Simulation summary

At the r2SCAN+U level, CeNdO2Cl2 (space group P4mm) shows a site-projected moment m(Ce), neglecting Nd-4f moments of 0.94 Bohr magnetons.